| compound | space group | case | functional | remark | result |
|---|---|---|---|---|---|
| C10H8Br2Cl2CuN2 | P21/c, No. 14 | - | r²SCAN+rVV10 | - | N magnetic moment 0.05 Bohr magnetons; Cu magnetic moment 0.58 Bohr magnetons; Cl magnetic moment 0.10 Bohr magnetons |
| Al2 C2 V3 W1(11-20) | P3m1, No. 156 | 7.3 Å thick layer | SOGGA | - | electron work function 3.9 eV |
| Be2 Ni2 P1 | P3m1, No. 156 | - | r²SCAN | - | modulus of rigidity 93.4 GPa; Young's modulus E 238 GPa |
| amorphous Zn75Si17Sn8 oxide | - | - | r²SCAN+rVV10 | a learned potential made the glass | mean Born charge of O -1.93 e; mean Born charge of Si 3.19 e; mean Born charge of Sn 3.73 e; mean Born charge of Zn 2.09 e |
| Sr3CaO4 | Pm-3m | - | HSE | - | optical dielectric constant 3.37; refractive index 1.83; Δn 0.000; below-gap reflectance 0.087; electronic polarizability 13.8 Å³ per formula unit |
| L12 Fe3Ga | Pm-3m, No. 221 | double counting: fixed, bands: pbesol, kelvin: 600 | PBEsol+DMFT at 600 K with a fixed double counting | - | percentage of magnetic-ion-derived states at the poorer edge of the DMFT gap Eg, reported as 0 if Eg is zero or set by a wide band 0.00 %; average long-lived magnetic moment of the Fe atoms from DMFT 1.74 Bohr magnetons |
| rutile SnO2 | P42/mnm | F on O's site next to N on O's site | r²SCAN | - | (+/0) donor level above the valence band 1.07 eV |
| ordered Mg0.8Zn0.2Au | P4/mmm, No. 123 | - | r²SCAN | - | ε2^inter(0.5 eV) 46; ε2^inter(0.75 eV) 22; ε2^inter(1 eV) 19; ε2^inter(1.25 eV) 25; ε2^inter(1.5 eV) 33; ε2^inter(2 eV) 15 |
| Ca3 Fe2 O12 Si3 | Ia-3d, No. 230 | - | HSE | - | calculated band gap 4.0 eV |
| SrU2S5 | P21/c | - | r²SCAN shifted to the HSE06 gap | - | calculated offset of the absorption onset above the band gap 0.00 eV; direct absorption onset at α = 10 μm⁻¹ 1.68 eV; direct-transition absorption coefficient α(589 nm) 15 per μm; ideal solar conversion efficiency of a 0.5 micron thick PV cell without phonon-assisted absorption 29.5 % |
| C1 S2 Sc3 | Immm, No. 71 | - | r²SCAN | - | elastic stiffness constant C44 79.1 GPa; elastic stiffness constant C55 98.1 GPa; elastic stiffness constant C66 79.7 GPa |
| Ag2 Cd1 Th1(1 1 0) | Fm-3m, No. 225 | - | RPA, on RPBE's structures | - | adsorption energy of CO in the random phase approximation -1.31 eV |
| SrZrSi2O7 | C2 | - | r²SCAN shifted to the HSE06 gap | - | refractive index extrapolated to infinite wavelength 1.74; optical dielectric constant 3.03; index of refraction at 589 nm 1.76; double refraction at long wavelengths 0.043; 589 nm birefringence 0.045; Abbe number Vd 55 |
| Ru2 Ta1 | Pnma, No. 62 | - | r²SCAN | - | volume-normalized absorption cross section of a small nanosphere in water (400–700 nm) 7.6 μm²/μm³; volume-normalized absorption cross section of a small nanosphere in water (700–1350 nm) 3.5 μm²/μm³ |
| Y3Rh2Ag | P4/mmm | - | r²SCAN | - | mean Y Bader volume 15.4 Å³; mean Rh Bader volume 26.6 Å³; mean Ag Bader volume 28.0 Å³ |
| Zn2Fe3RhO8 | R-3m | - | r²SCAN+U | without LO-TO splitting | top zone-centre optical mode 655 cm^-1 |